Simulation summary

With r²SCAN, we obtain for the 193Ir Mössbauer spectrum of LaIr3B2 (space group P6/mmm) a δ(Ir) relative to metallic Ir of 0.02 mm/s.
With r²SCAN, we obtain for 193Ir Mössbauer spectroscopy of Ir4ZrCaSi4 (space group No. 123) a δ(Ir) relative to metallic Ir of -0.09 mm/s.
With r²SCAN, we obtain for 193Ir Mössbauer spectroscopy of Sn2IrZr6 (space group No. 189) a δ(Ir) relative to metallic Ir of 2.72 mm/s.
Calculations on the 193Ir Mössbauer spectrum of Rh2IrAl3 (space group P4/mmm) with r²SCAN yield a δ(Ir) relative to metallic Ir of -0.50 mm/s.
With r²SCAN, we obtain for 193Ir Mössbauer spectroscopy of IrNi9Mn2 (space group No. 123) a δ(Ir) relative to metallic Ir of 0.88 mm/s.
With r²SCAN, we obtain for 193Ir Mössbauer spectroscopy of Ga2CuIr4Fe (space group No. 123) a δ(Ir) relative to metallic Ir of -0.97 mm/s.
Calculations on 193Ir Mössbauer spectroscopy of PtIrCoTa (space group No. 47) with r²SCAN yield a δ(Ir) relative to metallic Ir of 0.65 mm/s.